DFT results

Task: estimate the DFT-r2SCAN result for SrPtSi (P213).
Answer: superconducting temperature at other mu star (0.10) 0.00 K and superconducting temperature at other mu star (0.16) 0.00 K

Q: What does PBEsol + spin-orbit coupling give for L10 AgAu (P4/mmm)?
A: The superconducting temperature at other mu star (0.10) is 0.00 K and the superconducting temperature at other mu star (0.16) is 0.00 K.

Q: What does DFT-r2SCAN give for SrAl<sub>4</sub> (I4/mmm)?
A: The superconducting temperature at other mu star (0.10) is 0.25 K and the superconducting temperature at other mu star (0.16) is 0.00 K.

Q: What does DFT-r2SCAN give for PtSi (I4/mcm)?
A: The superconducting temperature at other mu star (0.10) is 0.00 K and the superconducting temperature at other mu star (0.16) is 0.00 K.

Task: estimate the DFT-r2SCAN result for Ca<sub>2</sub>Rh<sub>5</sub>B<sub>4</sub> (Fmmm).
Answer: superconducting temperature at other mu star (0.10) 10 K and superconducting temperature at other mu star (0.16) 5.3 K

Q: What does DFT-r2SCAN give for ZrGa<sub>2</sub> (Cmmm)?
A: The superconducting temperature at other mu star (0.10) is 0.11 K and the superconducting temperature at other mu star (0.16) is 0.00 K.

Q: What does PBEsol + spin-orbit coupling give for WNiP<sub>2</sub> (P6<sub>3</sub>/mmc)?
A: The superconducting temperature at other mu star (0.10) is 0.00 K and the superconducting temperature at other mu star (0.16) is 0.00 K.

Task: estimate the DFT-r2SCAN result for YRh<sub>4</sub>Ge<sub>6</sub> (I-42m).
Answer: superconducting temperature at other mu star (0.10) 2.0 K and superconducting temperature at other mu star (0.16) 0.71 K

Task: estimate the DFT-r2SCAN result for FeSi (Pm-3m).
Answer: superconducting temperature at other mu star (0.10) 0.00 K and superconducting temperature at other mu star (0.16) 0.00 K